Crystal  Symmetry  Case  Method  Remark  a-axis κ<sub>ph</sub> within one 100 nm crystallite [W m-1 K-1]  Grain-interior phonon thermal conductivity parallel to b at 100 nm grain size [W m-1 K-1]  Intragrain lattice thermal conductivity along c for a grain size of 100 nm [W m-1 K-1]
NaAlW2O8  C2/c  at 300 K  DFT (r2SCAN)  -  2.3  1.6  0.99
LaRhTeO<sub>6</sub>  P-31c  T = 300 K  DFT (r2SCAN)  -  6.5  6.5  4.3
ScVCo2Sb2  Pmn21  at 600 K  DFT (r2SCAN)  -  4.0  3.2  4.2
Fe<sub>3</sub>VSe<sub>4</sub>  P-4  T = 600 K  DFT (r2SCAN)  -  1.6  1.6  1.7
BaSi(PO<sub>4</sub>)<sub>2</sub>  C2/m  T = 600 K  DFT (r2SCAN)  -  2.6  4.1  1.4
SrMg<sub>2</sub>N<sub>2</sub>  P-3m1  T = 600 K  DFT (r2SCAN)  -  4.3  4.3  2.5
BaV<sub>3</sub>O<sub>8</sub>  P-1  T = 300 K  r²SCAN+U  -  2.5  2.4  1.4
DySCl  P21/c  at 600 K  DFT (r2SCAN)  -  0.85  1.3  1.4
NiZr2S4  Cm  at 300 K  DFT (r2SCAN)  -  3.2  7.0  5.0
barium hydride iodide  P4/nmm  T = 300 K  r²SCAN+rVV10  -  2.0  2.0  1.2
antiperovskite Ca<sub>3</sub>PN  Pnma  T = 300 K  DFT (r2SCAN)  -  2.4  2.8  2.6
MgIn2Se4  R-3m  at 300 K  r²SCAN+rVV10  -  5.7  5.7  0.70
Nb2PtSe2S4  C2/m  at 600 K  r²SCAN+rVV10  metallic, and in good metals electrons carry most of the heat; the lattice part leaves out scattering by electrons, so may be too high  0.76  9.1  2.6
Mg<sub>3</sub>Ta<sub>2</sub>O<sub>8</sub>  C2/c  T = 600 K  DFT (r2SCAN)  -  2.5  2.4  2.3
gadolinium oxyselenide  P-3m1  T = 600 K  DFT (r2SCAN)  -  5.2  5.2  3.3
AgAlGeSe<sub>4</sub>  I-4  T = 300 K  r²SCAN+rVV10  -  1.3  1.3  1.4